HSE06 run on triclinic Co₅Ni₇B₄ [P1] finished: net magnetization = 0.81 μ_B/atom
r2SCAN+U run on monoclinic K₃YPu₂O₉ [C2] finished: net magnetization = 0.00 μ_B/atom
r2SCAN+rVV10 run on cubic Hg₂Ir₂O₇ [Fd3̄m] (remark: the magnetic order is undecided) finished: net magnetization = 0.10 μ_B/atom
HSE06 run on ZnO [F-43m] finished: net magnetization = 0.00 μ_B/atom [measured: ZnO (P63mc): saturation moment per atom 0.0045 μB (298 K, defect-induced magnetism, 480 nm thick film, maximum versus thickness; bulk is diamagnetic, SQUID magnetometry)]
r2SCAN+U run on rhombohedral Cs₂NaTi₃F₁₂ [R3̄m] finished: net magnetization = 0.17 μ_B/atom
r2SCAN+rVV10 run on LiPuCl5 [C2/c] finished: net magnetization = 0.57 μ_B/atom
r²SCAN run on V5FeIr4 [P4/mmm] finished: net magnetization = 0.01 μ_B/atom
r2SCAN+U run on orthorhombic lanthanum manganese oxide [Pnma] finished: net magnetization = 0.80 μ_B/atom